Simulation summary

Crystal  Theory  Remark  Result
I4/mmm Ba4As2O(001) on R-3c Al2O3(11-23)  r2SCAN+rVV10  -  work of separation 1.72 J/m²; shortest distance across 2.39 Å; interface dipole -0.430 eV
film of monoclinic Ni3Sn4 (001) on trigonal Ni2In3 (0001)  r2SCAN+rVV10  -  work of separation 1.79 J/m²; shortest distance across 2.42 Å; contact potential 0.0652 eV
F-43m InAs(110) on P4/nmm PbBrF(001)  r2SCAN+rVV10  -  work of separation 0.319 J/m²; shortest distance across 2.99 Å; interface dipole -0.0934 eV
film of cubic NaBr (100) on tetragonal MgSiAs2 (001)  r2SCAN+rVV10  -  work of separation 0.265 J/m²; shortest distance across 2.78 Å; interface dipole -1.96 eV
film of fcc Au (100) on orthorhombic BaPbO3 (121)  r2SCAN+rVV10  this method failed a lab check: work of separation  work of separation 1.46 J/m²
Pnma ZrPtGe(100) on I4/mmm Sr3Ti2O7(001)  r2SCAN+rVV10  this method failed a lab check: work of separation  work of separation 2.13 J/m²
film of B2 HoMg (110) on orthorhombic CaZrO3 (010)  r2SCAN+rVV10  this method failed a lab check: work of separation  work of separation 1.72 J/m²
film of hexagonal BaNiO3 (10-10) on orthorhombic LaFeO3 (110)  r2SCAN+rVV10  -  work of separation 1.14 J/m²; shortest distance across 2.50 Å; interface dipole -1.40 eV
film of orthorhombic AuSn4 (001) on TiO2 (110) [P4_2/mnm]  r2SCAN+rVV10  this method failed a lab check: work of separation  work of separation 0.55 J/m²
W-terminated WC (0001) with a Ba (110) overlayer  r2SCAN+rVV10  -  work of separation 1.94 J/m²; work of adhesion (at most twice the metal's surface energy) 0.798 J/m²; contact angle 0 degrees; spacing 3.06 Å
Pm-3m YbPd(111) on P63/mmc Ru(0001)  r2SCAN+rVV10  -  work of separation 3.34 J/m²; shortest distance across 2.72 Å; contact potential -1.28 eV
Fm-3m SrF2(110) on P42/mnm GeO2(110)  r2SCAN+rVV10  -  work of separation 0.692 J/m²; shortest distance across 1.80 Å; interface dipole -1.70 eV